compound  symmetry  functional  remark  magnetic moment per formula unit [μB]
Cu2CdSnO4  P-3m1  LDA (VWN)  -  0.00
La2RuNiO6  P4/mmm  GGA-PBEsol  doubtful; another spin order may be lower  0.60